{"formula": "InPdRbCl₆", "sg": "P312, trigonal", "xc": "r2SCAN+rVV10", "E_f [eV/atom]": -1.38}
{"formula": "IrNi₂Zr₅", "sg": "I4/mcm, tetragonal", "xc": "r2SCAN meta-GGA", "plasma energy ħω_p [eV]": 2.10, "root-mean-square Fermi velocity [×10⁵ m/s]": 1.71, "ρ0 × λ [×10⁻¹⁶ Ω m²]": 21.0, "minimum unscreened plasma frequency [eV]": 1.79, "largest intraband plasma frequency [eV]": 2.24, "resistivity × MFP along the best axis [×10⁻¹⁶ Ω m²]": 19.0}